compound  space group  method  effective density of states at the valence band edge at 300 K [per cm³]  energy separation to the next valence band of the same spin [eV]  separation of the valence-band edges of the two spin channels [eV]
VSb2Se4  C2/m  r²SCAN+rVV10  9.1e+19  0.17  0.83
double perovskite CoIrLa₂O₆  -  r²SCAN+U  7.8e+20  0.00  0.02
C₆H₁₀Cl₄CuN₈  No. 14  r²SCAN+rVV10  5.4e+19  0.20  0.38
Fe3P6O20  C2221  r²SCAN+U  2.6e+20  0.00  0.05
Fe(C₃H₆O)₂(SCN)₂  No. 2  r²SCAN+rVV10  8.8e+20  1.94  0.74
ferric hypophosphite  No. 148  r²SCAN+rVV10  5.4e+20  0.00  0.03
BaNiS₄U  No. 2  r²SCAN  1.2e+20  0.03  0.15
AlEu₂H₇  No. 15  r²SCAN  7.7e+20  0.00  2.72
O₁₀ThU₄  No. 5  r²SCAN+U  2e+20  0.02  2.60
EuO₇Si₂Y  No. 5  r²SCAN  2.9e+20  0.07  0.38
B₂Eu₂MnO₆  No. 12  r²SCAN+U  1.1e+21  0.00  2.48
AuSe₃TlU  No. 63  r²SCAN+rVV10  5.5e+19  0.00  0.46
Ca₂MoO₆Sc  No. 14  r²SCAN+U  7e+19  0.15  1.98
CdF₆LiRu  No. 163  r²SCAN  1.3e+21  0.00  0.40
Ca₂NpO₆V  No. 14  r²SCAN  2.5e+20  0.00  2.65
NaNi3O6  C2/m  r²SCAN+U  1.8e+21  0.96  0.87